Calculated properties

compound  functional  remark  electron Schottky barrier [eV]  hole Schottky barrier [eV]
As(0001) [R3̄m]/Si₂N₂O(010) [Cmc2₁]  r²SCAN+rVV10 with HSE06 band edges  this method failed a lab check: a barrier's change between two metals on one substrate  4.39  2.27